Computed values

compound, space group, method, remark, energy relative to the composition-weighted average of Ti2MnIn and Ti2MnTl in their P4/mmm forms [meV atom⁻¹]
In2Mn3Ti6Tl, Cmmm, DFT (LDA), doubtful: it includes the strain energy of another functional's geometry, 0.820